First-principles data

We ran DFT-HSE06 on YAg2Te3 [C2/m] and found that its calculated band gap with spin-orbit coupling is 0.00 eV.
When Bi2In3O8 [C2/m, No. 12] is calculated with DFT-r2SCAN, the shear modulus is 33 GPa and the Young's modulus is 90 GPa.
We ran DFT-r2SCAN on Sr2CaGe2N2 [P21/m, No. 11] and found that its energy of formation is -0.83 eV per atom.
We ran DFT-r2SCAN on NaInGeF6 [P312] (on the lattice of NaInSnF6) and found that its lowest optical phonon at the zone centre (negative if imaginary) is 36.62 cm⁻¹, its mean electronic relative permittivity is 2.217, its long-wavelength refractive index (mean over directions) is 1.489 and its birefringence (extraordinary less ordinary index) is 0.014.
We ran r2SCAN+rVV10 on Mg2C3 [Pnnm] (at 6 GPa) and found that its volume is 11.7 Å³ per atom.
When CdIn2SnP4 [I-4, No. 82] (temperature: 300) is calculated with Boltzmann equation in PET-MAD, on a structure that the potential relaxed and DFT didn't, the share of the lattice thermal conductivity that is tunnelling between modes at 300 K by the Boltzmann equation in a learned potential is 0.43 %, the share of the heat-carrying phonons' scattering that is by four-phonon collisions at 300 K by the Boltzmann equation in a learned potential is 17.5 %, the free path beyond which half of the heat is carried at 300 K by the Boltzmann equation in a learned potential is 448.4 nm, the lattice thermal conductivity along a at 300 K by the Boltzmann equation in a learned potential is 26.64 W/(m K), the lattice thermal conductivity along b at 300 K by the Boltzmann equation in a learned potential is 26.64 W/(m K) and the lattice thermal conductivity along c at 300 K by the Boltzmann equation in a learned potential is 25.14 W/(m K).
When Mg3Se2Te [Imm2, No. 44] is calculated with WC, the lowest optical phonon at the zone centre (negative if imaginary) is 57.42 cm⁻¹.
We ran r2SCAN + SOC on VMnCoGa [P-43m, No. 215] and found that its orbital moments (spins along a, V) is -0.007 μB.